tetragonal ZrRuCo₂C (P4/mmm, #123) was studied in PBEsol+DMFT, where its Sommerfeld constant equals 5.665 mJ/(mol K²).
Within PBEsol+DMFT, tetragonal Mg₂ZrTi (P4mm, #99) is found to have a Sommerfeld constant of 7.744 mJ/(mol K²).
Ni2PtI9 (P3) was studied in PBEsol+DMFT, where its Sommerfeld constant equals 34.67 mJ/(mol K²).
Within PBEsol+DMFT, triclinic WHfNbO₆ (P1, #1) is found to have a Sommerfeld constant of 12.978 mJ/(mol K²).